{"compound": "H5La5NaS4", "space_group": "R3m", "method": "DFT (r2SCAN)", "unit cell volume (hexagonal axes, Z = 3) [Å³]": 899.5}
{"compound": "CoLa3Sn7", "space_group": "Amm2", "method": "r2SCAN+rVV10", "unit cell volume [Å³]": 578.6, "number of formula units Z": 2, "volume per atom [Å³]": 26.30}
{"compound": "TiZr3Mo2C3", "space_group": "P3m1", "method": "DFT (r2SCAN)", "unit cell volume (Z = 1) [Å³]": 133.4}
{"compound": "Ge3Sn", "space_group": "Pmn21", "method": "SevenNet-l3i5 (machine-learned potential)", "unit cell volume [Å³]": 213.3, "number of formula units Z": 2}
{"compound": "olivine-type beryllium aluminate", "method": "DFT (r2SCAN)", "unit cell volume (Z = 4) [Å³]": 227.4}
{"compound": "boron phosphide", "space_group": "P63/mmc", "method": "GFN1-xTB (tight binding)", "unit cell volume [Å³]": 62.97, "number of formula units Z": 2}
{"compound": "Ga2Hf", "space_group": "Cmcm", "method": "DFT (r2SCAN)", "unit cell volume [Å³]": 212.8, "number of formula units Z": 4}
{"compound": "In2Pd3W", "space_group": "P4/mmm", "method": "hybrid DFT (HSE06)", "unit cell volume [Å³]": 98.96, "number of atoms in the cell": 6}
{"compound": "Hf2O8SiTi", "space_group": "I-4m2", "method": "DFT (PBE)", "unit cell volume [Å³]": 278.1, "number of formula units Z": 2, "volume per atom [Å³]": 11.59}
{"compound": "cerium arsenate", "space_group": "I41/amd", "method": "r2SCAN+U", "unit cell volume (24 atoms) [Å³]": 352.1}
{"compound": "Cr2SSe", "space_group": "P3m1", "method": "SevenNet-0 (machine-learned potential)", "unit cell volume [Å³]": 88.82, "number of formula units Z": 1, "volume per atom [Å³]": 22.21}
{"compound": "InLiSc2", "space_group": "Cmcm", "method": "r2SCAN+rVV10+SOC", "unit cell volume (16 atoms) [Å³]": 341.5, "volume per atom [Å³]": 21.34}
{"compound": "BrCaNSr", "space_group": "R-3m", "method": "PET-MAD-S 1.6+D3(BJ) (machine-learned potential)", "unit cell volume (hexagonal axes) [Å³]": 529.2, "number of atoms in the cell": 24, "volume per atom [Å³]": 22.05}
{"compound": "LuSi2TaO8", "space_group": "I-4m2", "method": "DFT (r2SCAN)", "unit cell volume (Z = 2) [Å³]": 259.2, "volume per atom [Å³]": 10.80}
{"compound": "AlCMo4P2", "space_group": "P-3m1", "method": "DFT (PBE)", "unit cell volume (8 atoms) [Å³]": 113.0, "volume per atom [Å³]": 14.13}
{"compound": "Ca8Ir", "space_group": "Fm-3m", "method": "PET-OMat-S (machine-learned potential)", "unit cell volume (36 atoms) [Å³]": 1396}
{"compound": "Ba3GeO9Si2", "space_group": "R-3m", "method": "SCAN+rVV10", "unit cell volume (hexagonal axes, Z = 3) [Å³]": 542.6}
{"compound": "HgSTe3Zn3", "space_group": "P3m1", "method": "DFT (PBEsol)", "unit cell volume (8 atoms) [Å³]": 218.2}
{"compound": "Pr3Sn5", "space_group": "Cmcm", "method": "DFT (r2SCAN)", "unit cell volume [Å³]": 909.8, "number of formula units Z": 4}
{"compound": "Ge3Ni4Si", "space_group": "Pm", "method": "PET-OMat-S (machine-learned potential)", "unit cell volume [Å³]": 106.1, "number of formula units Z": 1, "volume per atom [Å³]": 13.26}
{"compound": "C2HfZr", "space_group": "R-3m", "method": "SevenNet-0 (machine-learned potential)", "unit cell volume (hexagonal axes) [Å³]": 154.4, "number of formula units Z": 3}
{"compound": "Ge3O8Zn2", "space_group": "P4332", "method": "hybrid DFT (HSE06)", "unit cell volume (Z = 4) [Å³]": 556.9, "volume per atom [Å³]": 10.71}
{"compound": "BaSrGe4Sb4", "space_group": "P2/m", "method": "vdW-DF-cx", "unit cell volume (10 atoms) [Å³]": 293.9}
{"compound": "MnP-type nickel germanide", "method": "DFT (PBE)", "unit cell volume (8 atoms) [Å³]": 109.9}
{"compound": "cadmium tin phosphide", "space_group": "Amm2", "method": "DFT (PBEsol)", "remark": "doubtful: it relaxed to a cell whose proportions differ from the given one's by over 8%", "unit cell volume [Å³]": 810.5, "number of formula units Z": 8}
{"compound": "C2NbTa", "space_group": "R-3m", "method": "PET-OMat-S (machine-learned potential)", "unit cell volume (hexagonal axes) [Å³]": 136.0, "number of formula units Z": 3}
{"compound": "Cu2HfSi2", "space_group": "I4/mmm", "method": "DFT (r2SCAN)", "unit cell volume (10 atoms) [Å³]": 140.2}
{"compound": "BaO2S2SrZn2", "space_group": "Amm2", "method": "optB88-vdW", "unit cell volume [Å³]": 303.5, "number of formula units Z": 2, "volume per atom [Å³]": 18.97}
{"compound": "Mn3FeZn2Al2", "space_group": "Fmmm", "method": "DFT (PBEsol)", "unit cell volume (32 atoms) [Å³]": 401.8, "volume per atom [Å³]": 12.56}
{"compound": "AgO4PSr", "space_group": "I-4", "method": "DFT (PBEsol)", "unit cell volume [Å³]": 243.6, "number of formula units Z": 2}
{"compound": "O5Sn2Zn3", "space_group": "R3m", "method": "DFT (PBEsol)", "unit cell volume (hexagonal axes, Z = 3) [Å³]": 415.4, "volume per atom [Å³]": 13.85}
{"compound": "CuRh3Sc4", "space_group": "P4/mmm", "method": "MACE-MPA-0 (machine-learned potential)", "unit cell volume (8 atoms) [Å³]": 135.4}